formula  space group  system  expt.  theory  remark  result
Mg2SnO4  P4122  at 300 K  -  DFT-r2SCAN  -  frequency below which heat is carried (50%) 65 cm-1; frequency below which heat is carried (90%) 116 cm-1
MnHfF<sub>6</sub>  Fm-3m, cubic  -  -  r²SCAN+U  -  field gradient's asymmetry (F) 0.00
Ag3InF8  P1  -  -  DFT-r2SCAN  -  Neel temperature 46 K; mean field temperature 83 K; Curie Weiss temperature 13 K; magnon bandwidth 64 meV; fastest magnon speed 7.0 km/s; slowest magnon speed 2.4 km/s
InGaN2  I-42d  interstitial N  -  r²SCAN with HSE06 band edges  further charges may be stable  zero phonon line (electron capture at charge +2) 0.93 eV; relaxation energy (electron capture at charge +2) 0.58 eV
amorphous La2Si2O7  -  Re on Si's site, mean over sites  -  DFT-HSE06  this method missed its lab check; a learned potential made the glass  vertical level above valence band (charge +3 to +2) 2.81 eV; vertical level below conduction band (charge +3 to +2) 3.02 eV; vertical level above valence band (charge +2 to +3) 0.27 eV; vertical level below conduction band (charge +2 to +3) 5.56 eV; vertical level above valence band (charge +2 to +1) 3.89 eV; vertical level below conduction band (charge +2 to +1) 1.94 eV
TlZnCrCl6  P312  -  -  r²SCAN+U+rVV10  -  net magnetic moment 0.00 μB per atom
LiZrPdAl  P-43m, cubic  -  -  WC  doubtful: it includes the strain energy of another functional's geometry  formation energy -0.51 eV per atom
CoSn2  Cmce  -  -  DFT-r2SCAN  -  electrons per atom (filled shells, Co 3d) 8.1; band centre from the Fermi level (filled shells, Co 3d) -1.49 eV; electrons per atom (filled shells, Sn 5s) 1.4; band centre from the Fermi level (filled shells, Sn 5s) -7.53 eV; electrons per atom (filled shells, Sn 5p) 2.6; band centre from the Fermi level (filled shells, Sn 5p) -3.73 eV
Pnma PbBr2(100) on F-43m CdSe(110)  -  -  -  r²SCAN+rVV10 with HSE06 band edges  -  valence offset (film less substrate) -1.40 eV
rock-salt LiF  -  -  band gap = 13.7 eV (rock salt, mostly low-temperature values)  DFT (LDA)  -  calculated least direct gap 9.70 eV
HgZn<sub>2</sub>Se<sub>3</sub>  Cc, monoclinic  Cu<sub>Hg</sub> center  -  the study of a defect (r²SCAN+rVV10, against HSE06's band edges, with one trapped carrier's self-interaction removed)  -  defect's formation energy in mid-gap, under the growth that favours it 0.31 eV; defect's formation energy in mid-gap on its cheapest site, under the growth that favours it 0.31 eV
C<sub>10</sub>H<sub>8</sub>N<sub>4</sub>O<sub>6</sub>V  P2<sub>1</sub>, monoclinic  -  -  r²SCAN+rVV10  -  electron mass (at 3° from a) 7.0 m_e; electron mass (along b) 18 m_e; electron mass (at 3° from the normal to the ab plane) 43 m_e
LaYSbBi  Cm, monoclinic  -  -  DFT-r2SCAN  -  density of states within about 0.4 eV of the Fermi level 0.124 states/eV per atom
C10H8Cl2CoN2  P-1  -  -  r²SCAN+rVV10  -  field gradient Vzz (Co) 9.38 ×10²¹ V/m²; field gradient's asymmetry (Co) 0.73; quadrupole coupling size (Co) 95.3 MHz; highest NQR line (Co) 19.3 MHz
C<sub>10</sub>H<sub>16</sub>O<sub>5</sub>  P1, triclinic  at 0.5 GPa  -  RS-DDH  -  calculated smallest direct gap 9.360 eV
melt-quenched amorphous Si<sub>0.7</sub>Y<sub>0.25</sub>Al<sub>0.05</sub>O<sub>1.21</sub>N<sub>0.43</sub>  -  -  -  a learned potential  -  density 3.319 g/cm³; number density 76.827 atoms/nm³; mean coordination of the cations 4.633